DFT results

Q: What does SCAN give for SnPbSi2O8 (Cmmm)?
A: The unit cell volume is 247.1 Å³, the number of formula units Z is 2 and the volume per atom is 10.30 Å³.

Q: What does r2SCAN give for N40 Rh1 Sc8 Ti31 (P4/m)?
A: The unit cell volume is 786.4 Å³ and the number of atoms in the cell is 80.